formula, symmetry, method, remark, result
YAlN2, #123, PET-MAD-S 1.6 (machine-learned potential), -, conventional cell volume 48.21 Å³; number of atoms in the cell 4
HfIrNiSi2, Cccm, DFT (r2SCAN), -, conventional cell volume 287.1 Å³; number of atoms in the cell 20; volume per atom 14.35 Å³
SnBi3, Pmm2, r²SCAN+rVV10, -, conventional cell volume (Z = 1) 133.3 Å³; volume per atom 33.32 Å³
Ba2Sb2O7, Imma, hybrid DFT (HSE06), -, conventional cell volume (44 atoms) 647.2 Å³
inverse perovskite Ca3SnO, -, r²SCAN50, -, conventional cell volume (Z = 1) 111.2 Å³
MgCr2O4, #227, MACE-MPA-0 (machine-learned potential), not the ground state, conventional cell volume 607.9 Å³; number of formula units Z 8
Zr3Ir3GaSi2, #189, DFT (PBEsol), -, conventional cell volume 143.9 Å³; number of formula units Z 1
Cs3ZrF7, #8, DFT (r2SCAN), -, conventional cell volume (22 atoms) 483.8 Å³; volume per atom 21.99 Å³